r2SCAN meta-GGA gives V_W^{0} in perovskite WLaN3 (under tungsten-rich conditions) a formation energy of 6.33 eV.

DFT-LDA predicts that BiCuO2 (space group Pma2, No. 28) (remark: doubtful: it includes the strain energy of another functional's geometry) has a formation energy of -0.86 eV/atom.

r2SCAN meta-GGA predicts that PdZnO3 (space group R-3, No. 148) (evaluated at temperature T = 300 K) has a lattice thermal conductivity (a) of 13 W/(m K), a lattice thermal conductivity (b) of 13 W/(m K) and a lattice thermal conductivity (c) of 8.0 W/(m K).

r2SCAN meta-GGA gives Ni2HfSb (space group P63/mmc) a volume of 15.6 Å³/atom.

r2SCAN meta-GGA predicts that Ti8Al3 (space group C2/m) has an elastic constant (C44) of 104 GPa, an elastic constant (C55) of 59.3 GPa, an elastic constant (C66) of 99.4 GPa, an elastic constant (C15) of -21.0 GPa, an elastic constant (C25) of -2.4 GPa and an elastic constant (C35) of 24.6 GPa.

r2SCAN meta-GGA predicts that In5Au2Ca (space group Immm, No. 71) has an interband ε2 (0.5 eV) of 65, an interband ε2 (0.75 eV) of 72, an interband ε2 (1 eV) of 44, an interband ε2 (1.25 eV) of 52, an interband ε2 (1.5 eV) of 48 and an interband ε2 (2 eV) of 28.

r2SCAN meta-GGA predicts that La2Si2O7 (space group P1, No. 1) has an electron density of states mass of 6.9 m_e, an effective density of conduction states at 300 K of 4.5e+20 per cm³, a distance to the next conduction band of 0.11 eV, a hole mass of 7.4 m_e, a hole density of states mass of 8.7 m_e and an effective density of valence states at 300 K of 6.4e+20 per cm³.

r2SCAN with HSE06 band edges predicts that In vacancy in Zn3InGaO6 (space group R3m) (in the growth that favours it most) has a formation energy with Fermi level at valence band top (charge 0) of 6.78 eV and a formation energy with Fermi level at valence band top (charge -3) of 11.17 eV.